thortveitite-type Cd$_2$V$_2$O$_7$ by GGA-PBE => volume of the unit cell 322.0 Å³, number of formula units Z 2
SrAgAl$_6$ in P4/mmm by r²SCAN => volume of the conventional unit cell 165.8 Å³, number of atoms in the cell 8, volume per atom 20.72 Å³
Ga12O17 in C2/m by r²SCAN => unit cell volume 1252 Å³, number of formula units Z 4
Rh$_2$AgSi in P4/mmm by r²SCAN => conventional cell volume 56.22 Å³, number of atoms in the cell 4, volume per atom 14.05 Å³
Zn$_2$PAs$_3$ in Cmc2$_1$ by r²SCAN => conventional cell volume 517.2 Å³, number of atoms in the cell 24
MgIn$_3$ in Pm-3m by MACE-MPA-0 (machine-learned potential) => unit cell volume (4 atoms) 100.5 Å³
BN in F-43m by B3LYP => unit cell volume (8 atoms) 47.31 Å³
RhPt in P2/m by GGA-PBEsol => unit cell volume (6 atoms) 85.80 Å³, volume per atom 14.30 Å³